{"formula": "RbFeCl4", "sg": "I-42m", "xc": "r²SCAN+U", "net spin moment [μ_B/atom]": 0.83}
{"formula": "Eu-Cd-Zn compound Eu2CdZn", "sg": "Fm-3m, #225", "xc": "r²SCAN", "net spin moment [μ_B/atom]": 0.00}
{"formula": "Cs2Rb2OCl2", "sg": "I4/mmm, #139", "xc": "r²SCAN", "net spin moment [μ_B/atom]": 0.00}
{"formula": "Pt2O3F2", "sg": "C2/c", "xc": "r²SCAN", "net spin moment [μ_B/atom]": 0.00}
{"formula": "ZrH2O", "sg": "P63/mmc, #194", "xc": "vdW-DF3-opt2", "net spin moment [μ_B/atom]": 0.00}
{"formula": "beta-SnSe", "xc": "optB86b-vdW", "net spin moment [μ_B/atom]": 0.00}
{"formula": "BaGd2F8 (barium gadolinium fluoride)", "sg": "C2/m, #12", "xc": "r²SCAN", "remark": "the magnetic order is undecided", "net spin moment [μ_B/atom]": 0.00}
{"formula": "ScNi2Ge (scandium nickel germanide)", "sg": "P63/mmc, #194", "xc": "r²SCAN", "net spin moment [μ_B/atom]": 0.00}
{"formula": "SbF3", "sg": "P212121, #19", "xc": "r²SCAN+rVV10", "net spin moment [μ_B/atom]": 0.00}
{"formula": "NdTiTaO6 (neodymium titanium tantalum oxide)", "sg": "Pmc21, #26", "xc": "r²SCAN", "remark": "4f moments left out", "net spin moment [μ_B/atom]": 0.00}
{"formula": "TlI7 (thallium iodide)", "sg": "Pba2, #32", "xc": "r²SCAN+rVV10", "net spin moment [μ_B/atom]": 0.00}
{"formula": "SrNi2O4Br", "sg": "P21/m, #11", "xc": "r²SCAN+rVV10", "remark": "the magnetic order is undecided", "net spin moment [μ_B/atom]": 0.12}
{"formula": "NiAgRh2", "sg": "I4/mmm", "case": "on the lattice of NiAgCu2", "xc": "GGA-PBEsol", "net spin moment [μ_B/atom]": 0.00}
{"formula": "GaSnSbO6", "sg": "P312, #149", "xc": "r²SCAN", "net spin moment [μ_B/atom]": 0.00}
{"formula": "ScHfSi (scandium hafnium silicide)", "sg": "Fmmm, #69", "xc": "GGA-PBE", "net spin moment [μ_B/atom]": 0.00}
{"formula": "Pt-Be-Zn compound PtBeZn", "sg": "P63/mmc, #194", "xc": "r²SCAN", "net spin moment [μ_B/atom]": 0.00}